Calculated properties

| crystal | space group | case | method | remark | ΔEf [eV] |
|---|---|---|---|---|---|
| monoclinic Cd₅S₅TeZn | Cm | neutral H interstitial, 36-atom cell, from the pure elements | PBEsol | doubtful | 1.58 |